orthorhombic CaCl2 (space group Pnnm, no. 58) was studied in GGA-PBE, where its cell volume equals 174.4 Å³, its number of atoms in the cell equals 6 and its volume per atom equals 29.07 Å³. Within GGA-PBE, GeSi2 (space group P-3m1) is found to have a cell volume of 129.3 Å³, a number of atoms in the cell of 6 and a volume per atom of 21.55 Å³. cubic LaScMgIn (space group F-43m, no. 216) was studied in r²SCAN, where its cell volume equals 426.2 Å³, its number of atoms in the cell equals 16 and its volume per atom equals 26.64 Å³. monoclinic NiRu3Co4Si3Ge (space group Pm, no. 6) was studied in GGA-PBEsol, where its cell volume equals 137.9 Å³, its number of formula units Z equals 1 and its volume per atom equals 11.49 Å³. monoclinic CrMnAl24 (space group C2/m, no. 12) was studied in r²SCAN, where its cell volume (Z = 2) equals 831.0 Å³. tetragonal ordered Hf0.25Zr0.75O2 (space group I-42m, no. 121) was studied in r²SCAN, where its cell volume equals 269.2 Å³ and its number of atoms in the cell equals 24. monoclinic Bi4AsO4I (space group C2/m, no. 12) was studied in SevenNet-0 (machine-learned potential), where its cell volume equals 411.2 Å³ and its number of formula units Z equals 2. triclinic Zn2P2O7 (space group P-1, no. 2) was studied in r²SCAN, where its cell volume (11 atoms) equals 121.6 Å³ and its volume per atom equals 11.05 Å³. orthorhombic LaPdIn2 (space group Cmcm, no. 63) was studied in HSE, where its cell volume (16 atoms) equals 381.0 Å³. Within r²SCAN+rVV10, monoclinic SnSb2O7 (space group P21/c, no. 14) is found to have a cell volume (40 atoms) of 464.0 Å³. Within GGA-PBE, monoclinic In2GaSb3 (space group Cm, no. 8) is found to have a cell volume of 822.3 Å³ and a number of atoms in the cell of 24. orthorhombic Ti (space group Fddd, no. 70) was studied in OFR2, where its cell volume equals 135.5 Å³ and its number of atoms in the cell equals 8.